Calculated properties

DFT (PBEsol) predicts that W3NbAl2N2 (P3m1) has a unit cell volume of 103.3 Å³ and a number of atoms in the cell of 8.

DFT (r2SCAN) predicts that CaAg2Au (I4/mmm, No. 139) has a unit cell volume of 159.0 Å³ and a number of formula units Z of 2.

OFR2 gives Ti2W5 (R-3m, No. 166) a unit cell volume (hexagonal axes, Z = 3) of 329.6 Å³.

MACE-MPA-0 (machine-learned potential) predicts that Ca8LiPd3 (P422, No. 89) has a unit cell volume of 354.5 Å³ and a number of formula units Z of 1.

DFT (r2SCAN) gives ThNi3Pt2 (P6/mmm, No. 191) a unit cell volume of 280.6 Å³, a number of atoms in the cell of 18 and a volume per atom of 15.59 Å³.

SevenNet-l3i5+D3(BJ) (machine-learned potential) gives Na2La2Ti3O10 (I4/mmm) a unit cell volume (34 atoms) of 422.5 Å³.

PET-OMat-S (machine-learned potential) predicts that PtTe (P6_3/mmc, No. 194) has a unit cell volume of 88.96 Å³ and a number of formula units Z of 2.

hybrid DFT (HSE06) gives Cd3HgZn4Te8 (R3m) a unit cell volume (hexagonal axes) of 1540 Å³, a number of formula units Z of 3 and a volume per atom of 32.09 Å³.

PBE0 gives Ag2VI3O11 (Pbca, No. 61) a unit cell volume of 2033 Å³ and a number of formula units Z of 8.

DFT (r2SCAN) predicts that MgMoN2 (P6_3/mmc, No. 194) has a unit cell volume (Z = 2) of 77.20 Å³.

DFT (PBE) gives NiAg (P4/mmm, No. 123) a unit cell volume of 28.51 Å³ and a number of atoms in the cell of 2.

RPBE gives Ru4GeSi3 (R3) a unit cell volume (hexagonal axes, 24 atoms) of 332.3 Å³.